Calculated properties

r2SCAN with HSE06 band edges predicts that the V_O defect in BaMgO₂ in Cmcm (site 4a at 0 0 0, in the growth that favours it most) (remark: further charges may be stable) has a formation energy with Fermi level at valence band top (charge +2) of -4.67 eV and a formation energy with Fermi level at valence band top (charge +1) of -2.30 eV.

r2SCAN with HSE06 band edges predicts that the Al_Mg defect in Mg₂Ti₃O₈ in P6₃mc (site 2b at 1/3 2/3 0.39, in the growth that favours it most) (remark: further charges may be stable) has a formation energy with Fermi level at valence band top (charge +1) of -3.90 eV.

r2SCAN+rVV10 with HSE06 band edges predicts that the V_Cl defect in orthorhombic CsAgCl₂ (site 4c at 0 0.72 0.25, in the growth that favours it most) has a formation energy with Fermi level at valence band top (charge +1) of -0.31 eV and a formation energy with Fermi level at valence band top (charge -1) of 3.09 eV.

r2SCAN with HSE06 band edges predicts that the Oᵢ defect in dolomite CaMg(CO₃)₂ in R3̄ (in the growth that favours it most) (remark: further charges may be stable) has a formation energy with Fermi level at valence band top (charge +2) of 2.32 eV, a formation energy with Fermi level at valence band top (charge +1) of 2.40 eV, a formation energy with Fermi level at valence band top (charge 0) of 3.34 eV, a formation energy with Fermi level at valence band top (charge -1) of 6.40 eV and a formation energy with Fermi level at valence band top (charge -2) of 9.27 eV.